DFT results

Formula & Space group & Method & Remark & Result \\
\hline
PdV$_{4}$S$_{8}$ & I$\bar{4}$m2 & r2SCAN & - & energy above the convex hull 61 meV/atom; cohesive energy of the solid 4.55 eV atom⁻¹; calculated density 4.10 g/cm³ \\
Cu$_{2}$HfS$_{3}$ & P2$_{1}$/m & r2SCAN & without LO-TO splitting & highest Γ-point phonon frequency 397 cm-1 \\
non-crystalline GaGeSbTe (atomic ratio Ga:Ge:Sb:Te = 8:13:48:31) & - & r²SCAN+rVV10 & a learned potential made the glass & mass density (ρ) 5.823 g/cm³; Young's modulus 29.872 GPa; ⟨CN⟩ 3.073; mean nearest-neighbour bond distance 2.789 angstrom; per-atom formation energy 0.028 eV atom⁻¹ \\
Au$_{6}$Ag$_{15}$Zn$_{11}$Ni & Cm & r2SCAN & - & density of states within about 0.4 eV of the Fermi energy 0.281 states/eV per atom \\